Computed values

Calculations on tungsten replacing niobium (W_Nb) in orthorhombic CsNbB₂O₆ (#31) with DFT-HSE06 yield a transition level above valence band (+1/0) of 3.97 eV, a transition level below conduction band (+1/0) of 0.84 eV, a transition level above valence band (0/-1) of 4.29 eV and a transition level below conduction band (0/-1) of 0.52 eV.

With r2SCAN+rVV10 with HSE06 band edges, we obtain for selenium replacing antimony (Se_Sb) in Na3As-type trirubidium antimonide a transition level above valence band (+1/0) of 0.63 eV and a transition level below conduction band (+1/0) of 0.02 eV.

Calculations on oxygen replacing arsenic (O_As) in luzonite-type Ga₃AlAs₄ with r2SCAN with HSE06 band edges (remark: further charges may be stable) yield a transition level above valence band (+1/-1) of 1.09 eV and a transition level below conduction band (+1/-1) of 0.57 eV.

With DFT-HSE06, we obtain for sulfur replacing oxygen (S_O) in monoclinic tungstic oxide (#14) (4e (0.25, 0.18, 0.49)) (remark: further charges may be stable) a transition level above valence band (+4/0) of 2.23 eV and a transition level below conduction band (+4/0) of 0.85 eV.

With DD-RSH-CAM, we obtain for a vacancy on the oxygen sublattice (V_O) in NASICON-type RbSn₂(PO₄)₃ (on the 18f position with (x, y, z) = (0.03, 0.83, 0.1)) (remark: further charges may be stable) a transition level above valence band (+2/0) of 4.86 eV, a transition level below conduction band (+2/0) of 3.46 eV, a transition level above valence band (0/-2) of 7.07 eV and a transition level below conduction band (0/-2) of 1.25 eV.

With DFT-HSE06, we obtain for a vacancy on the silicon sublattice (V_Si) in monoclinic Zn₂Si₂AsP₃ (#5) a transition level above valence band (+2/+1) of 0.35 eV, a transition level below conduction band (+2/+1) of 1.55 eV, a transition level above valence band (+1/0) of 0.60 eV, a transition level below conduction band (+1/0) of 1.30 eV, a transition level above valence band (0/-2) of 1.66 eV and a transition level below conduction band (0/-2) of 0.23 eV.

Calculations on a vacancy on the gallium sublattice (V_Ga) in tetragonal Ga₂SbP (#122) with DFT-HSE06 yield a transition level above valence band (+1/-1) of 0.51 eV and a transition level below conduction band (+1/-1) of 1.09 eV.

With PBE0, we obtain for an aluminum–strontium defect pair (Al_Hf–Sr_Hf) in orthorhombic hafnium dioxide (#29) (remark: the host may rearrange around Al_Hf–Sr_Hf(0); the host may rearrange around Al_Hf–Sr_Hf(-1)) a transition level above valence band (0/-1) of 1.17 eV.